Computed values

rVV10 gives the (110) surface of Hf3Cu (P4/mmm) (4.4 Å film) a WF of 4.1 eV.

r²SCAN predicts that a (010) film of TaPt2Si3 (about 9 Å thick (on the ordered crystal's own axes), with V for the outermost Ta) has a WF of 4.2 eV.

r²SCAN predicts that the (110) surface of YPd (Pm-3m) has a WF of 3.2 eV.

r²SCAN gives the (110) Heusler FeCo2Ge surface a WF of 4.7 eV.

r²SCAN gives the (10-10) CrAs surface (#194) a WF of 5.3 eV.

r2SCAN+rVV10 predicts that the (010) BiSn3As4 surface (#65) (outermost layer Sn2As2, subsurface SnBiAs2) has a WF of 4.5 eV.

r²SCAN predicts that the (10-10) CrSi2-type NbGe2 surface (outermost layer a half layer of Ge, subsurface Ge) has a WF of 4.5 eV.

r²SCAN predicts that the (100) Y3C4 surface (#128) (outermost layer Y (out of Y3C3), subsurface Y2C (out of Y3C3), YC2 (out of Y3C3), 2 C, Y2C3 (out of Y3C3) and Y3C4) has a WF of 3.0 eV.